Calculated properties

Formula & Symmetry & Case & Functional & Result & lab value \\
\hline
Pb5Bi3Te10 & #164 & - & r2SCAN meta-GGA & magnetization M 0.00 μB per atom & - \\
LiTi5Sn3 & #189 & - & DFT (PBE) & atomic volume 18.4 Å³/atom & - \\
Li2Ba4Cd3P6 & Cmcm & - & r2SCAN+rVV10 & atomic volume 24.8 Å³/atom & - \\
Cs2AcIO6 & #225 & temperature: 300 & PET-MAD, anharmonic (SCPH), on a structure that the potential relaxed and DFT didn't & MLIP-based SCPH lowest static phonon frequency of the superlattice at room temperature 48 1/cm; static frequency of the softest cell-doubling mode at room temperature (SCPH, machine-learned potential) 70 1/cm; lattice anharmonicity σ from SCPH calculations at room temperature with a machine-learned force field 0.21; vibrational free energy at room temperature from SCPH with a machine-learned potential 15.5 meV per atom; SCPH stabilisation temperature with a machine-learned force field 0.0 K & - \\
LuBiF6 & #174 & - & DD-r2SCANH with spin-orbit coupling & computed band gap Eg 7.53 eV & - \\
Ca3SbH(BH4)2 & P21 & - & r2SCAN meta-GGA & atomization energy per atom 3.36 eV per atom & - \\
TaSi3C4 & P3m1 & (11-20) surface, 6.3 Å film & DFT (PBEsol) & surface IP 4.60 eV & - \\
B4 ZnO & - & biaxially strained by +2.25% in the (0001) plane, cell otherwise fixed & DFT (PBEsol) & computed minimum vertical band gap 0.685 eV & unstrained ZnO (P63mc): band gap 3.2 eV (300 K) \\
PdAuSnSb & #156 & - & PW91 & density of states within about 0.2 eV of the Fermi energy 0.415 states/eV per atom; mean carrier speed at the Fermi energy 8.489 10⁵ m/s & - \\
ScInAlN3 & #156 & - & PET-MAD-S 1.6 (machine-learned potential) & min. optical phonon freq. at Γ (imag. as negative) 144.4 1/cm; average lattice thermal conductivity at room temperature 9.543 W/m·K; κL (⊥ c, 300 K) 9.424 W/m·K; lattice thermal conductivity in the c direction at room temperature 9.780 W/m·K; average κL at room temperature (isotopically pure) 9.550 W/m·K & - \\
Sr3Ni2O6 & #15 & - & r2SCAN+U & magnetization M 0.00 μB per atom & - \\
Ca6AsP2I3 & #12 & - & DFT (PBEsol) & static dielectric constant ε0 12.5 & - \\
SrGaGeH & #156 & - & DFT (PBEsol) & c13 23.38 GPa; c33 66.06 GPa; c44 42.73 GPa; ν (Hill average) 0.181; longitudinal wave velocity of the polycrystalline aggregate 4.602 km s⁻¹; polycrystalline shear wave velocity 2.873 km s⁻¹ & - \\
LaPb2 & #65 & - & r2SCAN meta-GGA & computed band gap Eg 0.00 eV & - \\
Cr3O4(OH)2 & #12 & - & r2SCAN+U & ρ_calc 4.51 g/cc; E_hull (compound itself excluded from the hull) 3 meV per atom; DOS at EF 0.12 per eV per atom & - \\
EuScO3 & #62 & - & the free ion's multiplets & 300 K effective moment of the f-block ion in the free-ion limit 3.1 μ_B & - \\